## calcium metagermanate wollastonite
r²SCAN results
specific heat cv at 298 K: 0.584 kJ/(kg K)